DFT results

r2SCAN+rVV10 predicts that K2Li2NpSe4 [C2/m] has an abs(m_spin) on Np (SOC) of 2.88 Bohr magnetons. r2SCAN+D4 gives La2PtAuBi2 [P-3m1] a B0 of 76 GPa. r2SCAN+rVV10 gives triclinic C18H20N8O2Pt [P-1, #2] an average atomic basin volume of platinum from Bader analysis of 21.8 Å³, an average atomic basin volume of carbon from Bader analysis of 9.3 Å³, an average atomic basin volume of oxygen from Bader analysis of 15.3 Å³, an average atomic basin volume of nitrogen from Bader analysis of 17.6 Å³ and an average atomic basin volume of hydrogen from Bader analysis of 5.0 Å³. r²SCAN predicts that tetragonal FeRh4Ir4 [I4/mmm, #139] has a Fe magnetic moment of 3.11 Bohr magnetons, a Rh magnetic moment of -0.05 Bohr magnetons and an Ir magnetic moment of -0.18 Bohr magnetons.